First-principles data

Crystal	Space group	Functional	Result
Cs3Na2Ti8O18	Pm	DFT-r2SCAN	volume of the conventional unit cell (31 atoms) 476.5 Å³
ordered NaCl0.75Br0.25	Pm-3m	DFT-r2SCAN	volume of the conventional unit cell (8 atoms) 185.4 Å³
Sn3Si5	P-43m	DFT-PBE	volume of the conventional unit cell (8 atoms) 206.6 Å³
LaAsSb	P4/nmm	DFT-PBEsol	volume of the conventional unit cell 157.5 Å³; number of atoms in the cell 6
NiCuLiO2	Pnma	PBE+U	volume of the conventional unit cell 209.8 Å³; number of formula units Z 4
InSbTe3	P2/m	r2SCAN+rVV10	volume of the conventional unit cell (10 atoms) 319.5 Å³; volume per atom 31.95 Å³
Fe2HfLa	P2/m	DFT-r2SCAN	volume of the conventional unit cell (16 atoms) 326.2 Å³
C15 W2Hf	-	r2SCAN+rVV10	volume of the conventional unit cell 434.4 Å³; number of formula units Z 8; volume per atom 18.10 Å³
La2GdAs2	P-3m1	DFT-r2SCAN	volume of the conventional unit cell (Z = 1) 160.6 Å³
Mn4CaO8	R-3m	r2SCAN+U	volume of the conventional unit cell (hexagonal axes, 39 atoms) 499.6 Å³; volume per atom 12.81 Å³
SnPb2GeF8	P4mm	rVV10	volume of the conventional unit cell 189.2 Å³; number of formula units Z 1
NiTi5Sb3	P6_3/mcm	DFT-r2SCAN	volume of the conventional unit cell 312.1 Å³; number of atoms in the cell 18; volume per atom 17.34 Å³
MgBeCu2F8	P-1	DFT-HSE06	volume of the conventional unit cell (12 atoms) 125.8 Å³
Nb2Ti3Cu4	P-3m1	DFT-PBEsol	volume of the conventional unit cell 131.5 Å³; number of atoms in the cell 9
Sn4S6TeSe	P3m1	r2SCAN+D3(BJ)	volume of the conventional unit cell 298.1 Å³; number of formula units Z 1
Cu2Pt	I4/mmm	DFT-PBE	volume of the conventional unit cell 79.32 Å³; number of atoms in the cell 6
Ga5Mg2Ba2LiN8	Pm	DFT-r2SCAN	volume of the conventional unit cell 235.8 Å³; number of atoms in the cell 18
PdV	P4/nmm	DFT-PBEsol	volume of the conventional unit cell (Z = 2) 55.39 Å³
GaNiMg2O6	R3	DFT-PBEsol	volume of the conventional unit cell (hexagonal axes) 286.9 Å³; number of atoms in the cell 30
Pd4In3Sn3	P2/m	DFT-r2SCAN	volume of the conventional unit cell (Z = 1) 205.3 Å³
CdPb4S5	I4/mmm	DFT-PBEsol	volume of the conventional unit cell (Z = 2) 494.2 Å³; volume per atom 24.71 Å³
Ti2CN4	C2/m	r2SCAN+rVV10	volume of the conventional unit cell (Z = 2) 170.0 Å³
layered RhLiO2	-	SCAN	volume of the conventional unit cell (hexagonal axes) 111.9 Å³; number of atoms in the cell 12
WSiO4	C2/m	DFT-r2SCAN	volume of the conventional unit cell 225.1 Å³; number of formula units Z 4
TiMg2O4	P-3m1	rigid-ion Morse (force field)	volume of the conventional unit cell 165.1 Å³; number of formula units Z 2
NaZr2In3	P4/mmm	r2SCAN+rVV10	volume of the conventional unit cell 136.9 Å³; number of atoms in the cell 6
chalcopyrite AlCuS2	I-42d	DFT-PBEsol	volume of the conventional unit cell (Z = 4) 289.3 Å³; volume per atom 18.08 Å³
MgPbTeO6	P312	DFT-r2SCAN	volume of the conventional unit cell 106.0 Å³; number of formula units Z 1
VGaO4	Imma	DFT-r2SCAN	volume of the conventional unit cell 244.1 Å³; number of formula units Z 4
ZnAgLaAs2	P3m1	MACE-MPA-0 (machine-learned potential)	volume of the conventional unit cell 115.0 Å³; number of atoms in the cell 5; volume per atom 23.01 Å³
SnNi3	Pmmn	DFT-PBEsol	volume of the conventional unit cell (8 atoms) 99.36 Å³; volume per atom 12.42 Å³
Bi2WO6	Cmce	DFT-PBEsol	volume of the conventional unit cell 482.6 Å³; number of formula units Z 4